Simulation summary

NiF3 [No. 148] was studied in r2SCAN+U, where its single-crystal elastic constant C15 equals -10.1 GPa. Bi2MnSe4 [No. 12] was studied in r2SCAN+rVV10, where its single-crystal elastic constant C44 equals 5.1 GPa, its single-crystal elastic constant C55 equals 22.7 GPa, its single-crystal elastic constant C66 equals 34.4 GPa, its single-crystal elastic constant C15 equals -2.7 GPa, its single-crystal elastic constant C25 equals 1.1 GPa and its single-crystal elastic constant C35 equals -0.2 GPa.